First-principles data

With PET-OMAD-S (machine-learned potential), we obtain for orthorhombic Sn₂Se₃S (Fmm2, no. 42) a unit cell volume (24 atoms) of 573.6 Å³.
Calculations on RuWO4 (I41md) with DFT (r2SCAN) yield a unit cell volume (Z = 4) of 263.9 Å³ and a volume per atom of 10.99 Å³.
Calculations on Ga2Al4P5As (P3m1) with PET-OMAD-S (machine-learned potential) yield a unit cell volume (12 atoms) of 248.9 Å³.
Calculations on tetragonal Ga₄Cu₈Mn₂TiZr (I4/mmm, no. 139) with PET-OMat-S (machine-learned potential) yield a unit cell volume of 443.0 Å³ and a number of formula units Z of 2.
With DFT (r2SCAN), we obtain for monoclinic Zn₃MgSe₃Te (Cm, no. 8) a unit cell volume of 401.6 Å³ and a number of formula units Z of 2.
With PET-OMAD-S (machine-learned potential), we obtain for Ag2Au2Al (C2/m) a unit cell volume of 163.8 Å³, a number of formula units Z of 2 and a volume per atom of 16.38 Å³.
With DFT (r2SCAN), we obtain for trigonal NbZrC₂ (P3̄m1, no. 164) a unit cell volume (Z = 1) of 51.03 Å³ and a volume per atom of 12.76 Å³.
With PET-OMat-S (machine-learned potential), we obtain for monoclinic CrNbHfN₃ (C2/c, no. 15) a unit cell volume of 253.5 Å³ and a number of atoms in the cell of 24.
Calculations on orthorhombic ZrF₄ (zirconium(IV) fluoride) (Ccce, no. 68) with optB88-vdW yield a unit cell volume of 241.7 Å³ and a number of formula units Z of 4.
Calculations on monoclinic Nb₂CuTe₄ (P2₁/m, no. 11) with r²SCAN+rVV10 yield a unit cell volume (Z = 2) of 341.2 Å³.
Calculations on NbW (P4/nmm) with DFT (PBEsol) yield a unit cell volume of 131.8 Å³ and a number of formula units Z of 4.
With r²SCAN+rVV10, we obtain for hexagonal Ni₉Ca₅P₇ (P6̄, no. 174) a unit cell volume of 319.2 Å³ and a number of atoms in the cell of 21.